rhombohedral CdSc2HfO6 (R3) by r²SCAN => conventional cell volume (hexagonal axes, 30 atoms) 368.7 Å³, volume per atom 12.29 Å³
beta-cadmium tellurite by vdW-DF2 => conventional cell volume (Z = 16) 1333 Å³
tetragonal Ca2TiRh4As3 (P-4m2) by r²SCAN => conventional cell volume 176.7 Å³, number of formula units Z 1
orthorhombic Ag2SnGeTe4 (Fmm2) by r²SCAN => conventional cell volume 1041 Å³, number of formula units Z 4, volume per atom 32.54 Å³
CuMnTeO6 (Pnn2) by r2SCAN+U => conventional cell volume 196.9 Å³, number of atoms in the cell 18, volume per atom 10.94 Å³
Sc2HfRh2 (P-3m1) by HSE06 => conventional cell volume (5 atoms) 98.45 Å³
tetragonal Sc3In2Ga (P4/mmm) by PET-MAD-S 1.6 (machine-learned potential) => conventional cell volume 126.1 Å³, number of atoms in the cell 6
hexagonal GaTe (P63/mmc) by LDA => conventional cell volume 234.0 Å³, number of formula units Z 4
monoclinic ZrTi2Se6 (C2/m) by r2SCAN+D3(BJ) => conventional cell volume 428.1 Å³, number of atoms in the cell 18
monoclinic lanthanum disilicate (C2/m) by PBEsol => conventional cell volume (Z = 2) 320.0 Å³, volume per atom 14.55 Å³
Cr2Mn3B2 (C2/c) by PBE => conventional cell volume 266.3 Å³, number of atoms in the cell 28, volume per atom 9.510 Å³
Ti2AlC MAX phase by PBE => conventional cell volume (8 atoms) 111.8 Å³